Calculated properties

| formula | symmetry | method | result |
|---|---|---|---|
| Eu₂Pd₆Si | R3̄m | DFT-r2SCAN | unit cell volume (hexagonal axes) 489.8 Å³; number of formula units Z 3 |
| CaSn3Se4 | Pm-3m | PET-OMAD-S (machine-learned potential) | unit cell volume 209.4 Å³; number of atoms in the cell 8 |
| TaNO | I4₁md | MS0 | unit cell volume 157.5 Å³; number of formula units Z 4 |
| trigonal Se | P3₁21 | DFT-PBE | unit cell volume 88.63 Å³; number of atoms in the cell 3 |
| delafossite LaCuO2 | R-3m | r²SCAN0 | unit cell volume (hexagonal axes, 12 atoms) 215.6 Å³; volume per atom 17.97 Å³ |
| FeNi2Pt | Pmmm | PET-OMat-S (machine-learned potential) | volume of the unit cell 49.59 Å³; number of formula units Z 1 |
| FeCoMn | Pnma | MEAM (force field) | unit cell volume (Z = 4) 139.2 Å³ |
| Hg2SCN | C2/m | r²SCAN+D4 | unit-cell volume (Z = 4) 431.8 Å³ |